DFT results

Ga₃FrCl₈ in C2/m by r2SCAN+rVV10 shifted to the HSE06 gap => long-wavelength refractive index 1.72, electronic part of the relative permittivity (ε_el) 2.97, refractive index n (λ = 589 nm) 1.75, long-wavelength birefringence 0.033, refractive-index anisotropy at 589 nm 0.036, V-number 32
C₁₈H₁₂O₁₄Yb₂ in P1̄ by r2SCAN+rVV10 shifted to the HSE06 gap => long-wavelength refractive index 1.64, electronic part of the relative permittivity (ε_el) 2.69, refractive index n (λ = 589 nm) 1.66, long-wavelength birefringence 0.150, refractive-index anisotropy at 589 nm 0.161, V-number 47
PaMg₃Li₂Se₆ in C2/m by r2SCAN shifted to the HSE06 gap => long-wavelength refractive index 2.31, electronic part of the relative permittivity (ε_el) 5.33, refractive index n (λ = 589 nm) 2.39, long-wavelength birefringence 0.030, refractive-index anisotropy at 589 nm 0.035, absorption threshold for vertical transitions at α = 1 μm⁻¹ 3.18 eV
Pd₃NiK₂F₁₂ in P1 by r2SCAN+U shifted to the HSE06 gap => long-wavelength refractive index 1.78, electronic part of the relative permittivity (ε_el) 3.16, refractive index n (λ = 589 nm) 1.96, long-wavelength birefringence 0.358, refractive-index anisotropy at 589 nm 0.660, absorption threshold for vertical transitions at α = 1 μm⁻¹ 2.45 eV
RuMgAgF₆ in P3̄1c by r2SCAN shifted to the HSE06 gap => long-wavelength refractive index 1.59, electronic part of the relative permittivity (ε_el) 2.53, refractive index n (λ = 589 nm) 1.62, long-wavelength birefringence 0.030, refractive-index anisotropy at 589 nm 0.029, absorption threshold for vertical transitions at α = 1 μm⁻¹ 2.75 eV
CsNi(CN)2Cl in I4/mmm by r2SCAN shifted to the HSE06 gap => long-wavelength refractive index 1.76, electronic part of the relative permittivity (ε_el) 3.09, refractive index n (λ = 589 nm) 1.79, long-wavelength birefringence 0.053, refractive-index anisotropy at 589 nm 0.030, V-number 27
NpMg₂Rb₃S₆ in C2/m by r2SCAN+rVV10 shifted to the HSE06 gap => long-wavelength refractive index 2.23, electronic part of the relative permittivity (ε_el) 4.96, refractive index n (λ = 589 nm) 2.44, long-wavelength birefringence 0.135, refractive-index anisotropy at 589 nm 0.255, absorption threshold for vertical transitions at α = 1 μm⁻¹ 2.23 eV
SnIn₂SrBr₆ in R3 by r2SCAN+rVV10 shifted to the HSE06 gap => long-wavelength refractive index 2.09, electronic part of the relative permittivity (ε_el) 4.36, refractive index n (λ = 589 nm) 2.20, long-wavelength birefringence 0.050, refractive-index anisotropy at 589 nm 0.052, V-number 13
ScCuCaTe₃ in Cmcm by r2SCAN+rVV10 shifted to the HSE06 gap => long-wavelength refractive index 3.16, electronic part of the relative permittivity (ε_el) 10.0, refractive index n (λ = 589 nm) 4.02, long-wavelength birefringence 0.134, refractive-index anisotropy at 589 nm 0.616, absorption threshold for vertical transitions at α = 1 μm⁻¹ 1.17 eV
MoSeS in P-6m2 by r2SCAN+rVV10 shifted to the HSE06 gap => long-wavelength refractive index 3.58, electronic part of the relative permittivity (ε_el) 12.8, refractive index n (λ = 589 nm) 4.63, long-wavelength birefringence 0.791, refractive-index anisotropy at 589 nm 1.760, absorption threshold for vertical transitions at α = 1 μm⁻¹ 1.83 eV
MnCl3 in P-1 by r2SCAN+U+rVV10 shifted to the HSE06 gap => long-wavelength refractive index 2.10, electronic part of the relative permittivity (ε_el) 4.42, refractive index n (λ = 589 nm) 2.36, long-wavelength birefringence 0.487, refractive-index anisotropy at 589 nm 0.768, absorption threshold for vertical transitions at α = 1 μm⁻¹ 2.24 eV
AlAgTeS in Cc by r2SCAN+rVV10 shifted to the HSE06 gap => long-wavelength refractive index 2.54, electronic part of the relative permittivity (ε_el) 6.44, refractive index n (λ = 589 nm) 2.73, long-wavelength birefringence 0.097, refractive-index anisotropy at 589 nm 0.118, absorption threshold for vertical transitions at α = 1 μm⁻¹ 2.68 eV
PuScSrO₆ in P3̄1c by r2SCAN shifted to the HSE06 gap => long-wavelength refractive index 2.10, electronic part of the relative permittivity (ε_el) 4.40, refractive index n (λ = 589 nm) 2.19, long-wavelength birefringence 0.181, refractive-index anisotropy at 589 nm 0.211, V-number 14
ordered BiOI₀.₇₅Cl₀.₂₅ in Amm2 by r2SCAN+rVV10 shifted to the HSE06 gap => long-wavelength refractive index 2.56, electronic part of the relative permittivity (ε_el) 6.53, refractive index n (λ = 589 nm) 2.73, long-wavelength birefringence 0.214, refractive-index anisotropy at 589 nm 0.269, absorption threshold for vertical transitions at α = 1 μm⁻¹ 2.90 eV
MoCrSiO₆ in P4₂nm by r2SCAN+U shifted to the HSE06 gap => long-wavelength refractive index 2.39, electronic part of the relative permittivity (ε_el) 5.69, refractive index n (λ = 589 nm) 2.57, long-wavelength birefringence 0.105, refractive-index anisotropy at 589 nm 0.064, absorption threshold for vertical transitions at α = 1 μm⁻¹ 2.42 eV
K9BiP4S16 in P21212 by r2SCAN shifted to the HSE06 gap+SOC => long-wavelength refractive index 2.14, electronic part of the relative permittivity (ε_el) 4.59, refractive index n (λ = 589 nm) 2.31, long-wavelength birefringence 0.087, refractive-index anisotropy at 589 nm 0.148, absorption threshold for vertical transitions at α = 1 μm⁻¹ 2.35 eV
HgBr₂·H₂O in Cmc2₁ by r2SCAN+rVV10 shifted to the HSE06 gap => long-wavelength refractive index 1.80, electronic part of the relative permittivity (ε_el) 3.24, refractive index n (λ = 589 nm) 1.85, long-wavelength birefringence 0.447, refractive-index anisotropy at 589 nm 0.508, V-number 23
Cr₄GdRb₅O₁₆ in P2/m by r2SCAN shifted to the HSE06 gap => long-wavelength refractive index 1.92, electronic part of the relative permittivity (ε_el) 3.70, refractive index n (λ = 589 nm) 1.99, long-wavelength birefringence 0.038, refractive-index anisotropy at 589 nm 0.041, V-number 20
buetschliite-type K₂MnSe₂O₆ by r2SCAN+U shifted to the HSE06 gap => long-wavelength refractive index 1.77, electronic part of the relative permittivity (ε_el) 3.14, refractive index n (λ = 589 nm) 1.80, long-wavelength birefringence 0.161, refractive-index anisotropy at 589 nm 0.175, V-number 40
C₂₄H₃₀N₄O₆P₂ in P1̄ by r2SCAN+rVV10 shifted to the HSE06 gap => long-wavelength refractive index 1.79, electronic part of the relative permittivity (ε_el) 3.21, refractive index n (λ = 589 nm) 1.85, long-wavelength birefringence 0.272, refractive-index anisotropy at 589 nm 0.333, V-number 18
NpY₂Tl₃Te₆ in C2/m by r2SCAN+rVV10 shifted to the HSE06 gap => long-wavelength refractive index 2.96, electronic part of the relative permittivity (ε_el) 8.74, refractive index n (λ = 589 nm) 3.74, long-wavelength birefringence 0.014, refractive-index anisotropy at 589 nm 0.622, absorption threshold for vertical transitions at α = 1 μm⁻¹ 2.08 eV
AlNaTeS in Cc by r2SCAN+rVV10 shifted to the HSE06 gap => long-wavelength refractive index 2.23, electronic part of the relative permittivity (ε_el) 4.97, refractive index n (λ = 589 nm) 2.35, long-wavelength birefringence 0.143, refractive-index anisotropy at 589 nm 0.181, V-number 14
NH₄Be(NH₃)F₃·NH₃ in P2₁2₁2₁ by r2SCAN+rVV10 shifted to the HSE06 gap => long-wavelength refractive index 1.42, electronic part of the relative permittivity (ε_el) 2.01, refractive index n (λ = 589 nm) 1.42, long-wavelength birefringence 0.019, refractive-index anisotropy at 589 nm 0.020, V-number 91
NpHgSr₂S₅ in Cmc2₁ by r2SCAN+rVV10 shifted to the HSE06 gap => long-wavelength refractive index 2.45, electronic part of the relative permittivity (ε_el) 5.99, refractive index n (λ = 589 nm) 2.64, long-wavelength birefringence 0.068, refractive-index anisotropy at 589 nm 0.116, absorption threshold for vertical transitions at α = 1 μm⁻¹ 2.36 eV